DFT results

compound  space group  case  theory  remark  result  observed
FeN4  P-1, No. 2  C at the N position (3-fold site), 1-in-28 replacement  DFT (r2SCAN)  -  unit cell dimension a 2.932 Å; b 3.758 Å; unit cell dimension c 3.809 Å; average nearest-neighbor distance at the 2-coordinate dopant site 1.346 Å; relative change in volume per atom 0.546 %  -
Pu2Li3Br8  P-1, No. 2  -  r2SCAN+rVV10  -  net magnetic moment μ 0.85 μ_B/atom  -
SiC  P3m1  -  DFT (r2SCAN)  -  maximum polar LO phonon wavenumber 979 cm^-1  SiC (phase not stated): zone-centre LO phonon = 970 cm⁻¹ (infrared lattice spectrum)
SnNbLa  P4/nmm, No. 129  -  DFT (r2SCAN)  -  enthalpy of formation -0.47 eV atom⁻¹  -
LiNbO3-type TiZnO3  R3c, No. 161  native Zn interstitial  r2SCAN with HSE06 band edges  further charges may be stable  zero-phonon line for hole capture in charge state +1 3.76 eV; Franck–Condon shift for hole capture at charge +1 0.68 eV; mean energy of the phonons coupled to hole capture by a centre of charge +1 82 meV; S (Huang–Rhys, lower bound) for h⁺ capture at q = +1 8.3; classical NMP hole-capture barrier (initial charge state +1) 3.46 eV; free-to-bound emission peak (radiative hole capture, initial q = +1) 3.08 eV  -
ScMnGa  Imma  -  DFT (r2SCAN)  -  Im ε_inter at ħω = 3 eV 11; Im ε_inter at ħω = 5 eV 11  -
K4Si23 clathrate  -  -  DFT (r2SCAN)  -  average net Bader charge per K atom 0.76 e; average net Bader charge per Si atom -0.13 e  -
Zr2PdCuF11  C2/m, No. 12  -  DFT (r2SCAN)  has imaginary modes  min. phonon freq. (imag. as negative) -35 cm^-1  -
Ni2CaO4  P2/c, No. 13  calculated at 600 K  r2SCAN+U  -  lattice heat conductivity 4.0 W m-1 K-1; κ_L (isotopically pure) 4.0 W m-1 K-1; lattice thermal conductivity at a crystallite size of 100 nm 3.4 W m-1 K-1; lattice contribution to the thermal diffusivity 1.2 mm²/s; isochoric heat capacity Cv 3.44 MJ/(m³ K); C_v-weighted anharmonic phonon linewidth as % of frequency 4.3  -
CaRhCu4  F-43m  neutral Rh vacancy, 24-atom cell  r2SCAN+D3(BJ)-ATM  -  mean density of states in a window of roughly ±0.4 eV centred on E_F 0.381 states/eV per atom  -
Mn3Na6Cl14  P3, No. 143  -  r2SCAN+U+rVV10  -  μ_0M_s 0.27 T  -
AlInHgTe2Se2  P1, No. 1  -  r2SCAN+rVV10  -  average net Bader charge per Hg atom 0.28 e; average net Bader charge per In atom 0.97 e; average net Bader charge per Al atom 2.10 e; average net Bader charge per Te atom -0.70 e; average net Bader charge per Se atom -0.97 e  -
Re2Al  I4/mmm  -  DFT (r2SCAN)  -  modulus of elasticity in shear 154 GPa; elastic modulus 389 GPa  -
NdAu2Al2  P4/nmm  -  DFT (r2SCAN)  -  modulus of elasticity in shear 43.3 GPa; elastic modulus 115 GPa; Poisson ratio 0.32; mass density 9.75 g cm⁻³; modulus of hydrostatic compression 109 GPa; universal elastic anisotropy index 0.29  -
FeMoWB2(011) surface  Imm2, No. 44  Fe termination above WB  DFT (r2SCAN)  -  electron work function 4.01 eV  -
AlAgSr2(010) surface  P2_1/m, No. 11  9.3 Å thick film  DFT-PBEsol  -  surface energy 0.68 J/m^2  -
fluorite CeO2  -  -  HSE06+D3  -  enthalpy of formation -3.59 eV atom⁻¹  formation enthalpy = -1088.7 kJ/mol (cerianite, 298.15 K)
C8H7CoN3O2S2  P-1, No. 2  -  r2SCAN+rVV10  -  m_e* along [1−10] 29 m_e  -
Nb3AgO8  Ibam, No. 72  hole carriers  r2SCAN+SOC  -  thermopower S with 1e+18 carriers/cm³ at 900 K 813 μV K⁻¹; thermopower S with 1e+19 carriers/cm³ at 900 K 615 μV K⁻¹; thermopower S with 1e+20 carriers/cm³ at 900 K 416 μV K⁻¹; thermopower S with 1e+21 carriers/cm³ at 900 K 216 μV K⁻¹  -
Na4O2F5  C2/m, No. 12  -  hybrid DFT (HSE06)  -  theoretical minimum direct band gap 2.10 eV  -
Zn3CaSr  Cmcm, No. 63  -  DFT (r2SCAN)  -  Im ε_inter at ħω = 3 eV 3.2; Im ε_inter at ħω = 5 eV 3.2  -
PtCuO4  I4_1md, No. 109  -  DFT (r2SCAN)  -  volume 10.2 Å3/atom  -
Al4CoLa  Pmma, No. 51  -  DFT (r2SCAN)  -  unscreened Drude ħω_p 1.77 eV; minimum unscreened ħω_p over polarizations 1.60 eV; lowest plasmon frequency 14.47 eV; fraction of incident sunlight absorbed by an opaque specimen 43 %; T_vis of a 10 nm film 17 %; hyperbolic window width 0.00 eV  -
Al6CuTi7  P2/m, No. 10  neutral vacancy on the Al sublattice (site 3 of 3), 28-site supercell  DFT (r2SCAN)  -  mean density of states in a window of roughly ±0.4 eV centred on E_F 0.902 states/eV per atom  -
Ti4MnPb5O15  P4, No. 75  -  DFT (r2SCAN)  -  mass density 7.91 g cm⁻³; E_coh 5.51 eV atom⁻¹  -
GaZnAu2Mg  P3m1, No. 156  -  DFT (r2SCAN)  -  Im ε_inter at ħω = 0.5 eV 7.5; Im ε_inter at ħω = 0.75 eV 13; Im ε_inter at ħω = 1 eV 11; Im ε_inter at ħω = 1.25 eV 16; Im ε_inter at ħω = 1.5 eV 23; Im ε_inter at ħω = 2 eV 25  -
Nb2O2IBr3  P1, No. 1  uniaxially strained by +3% along [010], zero transverse strain  rVV10  -  theoretical lowest direct band-gap energy E_dir 0.791 eV  -
C2H8MnN10  P2_1, No. 4  -  r2SCAN+rVV10 shifted to the HSE06 gap  -  static refractive index n(0) 1.84; ε_∞ 3.37; n(589 nm) 1.89; Δn (long-wavelength limit) 0.422; optical anisotropy Δn (589 nm) 0.464; V-number 22  -
Ag2BeGeTe3Se  P1, No. 1  (001)-plane biaxial strain: +3%, cell clamped out of plane  SCAN  -  theoretical lowest direct band-gap energy E_dir 0.578 eV  -
InMnMgO4  P4_122, No. 91  calculated at 600 K  r2SCAN+U  -  phonon frequency below which 50% of the heat is carried for a grain size of 100 nm 81 cm^-1; phonon frequency below which 90% of the heat is carried for a grain size of 100 nm 228 cm^-1  -
4H SiC(10-10) on top of orthorhombic AlGaN2(110) [wurtzite (10-10)], coincidence cell 3  -  -  r2SCAN+rVV10 with HSE06 band edges  -  valence band offset of the film with respect to the substrate 1.28 eV; conduction band offset of the film with respect to the substrate 0.0310 eV  -
LaPd5/GaN(000-1)  -  -  r2SCAN with HSE06 band edges  this method failed its lab check  E_c − E_F at the interface 2.01 eV; E_F − E_v at the interface 1.14 eV  -